trigonal V$_{4}$TiSSe$_{9}$ (P3m1, no. 156) by DFT (LDA) (remark: another spin order may be lower) => net magnetic moment 2.35 μB per formula unit
weberite-type Sm$_{3}$NbO$_{7}$ (C222$_{1}$, no. 20) by DFT-r2SCAN (remark: 4f moments left out) => magnetic moment 0.00 μB/formula unit
tetragonal HfFe$_{4}$Al$_{8}$ (I4/mmm, no. 139) by DFT-r2SCAN => net moment per formula unit 6.19 μB
rhombohedral HgZnO$_{2}$ (R$\bar{3}$m, no. 166) by r²SCAN+rVV10 => net moment 0.00 μB per formula unit
orthorhombic Tm$_{2}$Te$_{3}$ (thulium(III) telluride) (Fddd, no. 70) by r²SCAN+rVV10 (remark: 4f moments left out) => total spin moment per formula unit 0.00 μB
cubic TaTi$_{2}$ (Fd$\bar{3}$m, no. 227) by DFT-r2SCAN (remark: another spin order may be lower) => net magnetic moment per formula unit 2.08 μB
orthorhombic Ta$_{3}$RuB$_{4}$ (Immm, no. 71) by DFT-PBE => total spin moment 0.00 μB per formula unit
chalcopyrite CuBSe$_{2}$ by DFT-r2SCAN => magnetic moment 0.00 μB/formula unit
monoclinic Zn$_{3}$CoFe$_{8}$O$_{16}$ (Cm, no. 8) by r²SCAN+U => net magnetic moment per formula unit 0.00 μB
rhombohedral Ge$_{4}$SbAsTe$_{4}$ (R$\bar{3}$m, no. 166) by r²SCAN+rVV10 => magnetic moment 0.00 μB per formula unit
ScP (F-43m) by r²SCANh => total magnetic moment 0.00 μB per formula unit
orthorhombic Tc$_{3}$NiPd$_{2}$ (Pmmn, no. 59) by DFT-r2SCAN => net moment 0.00 μB/formula unit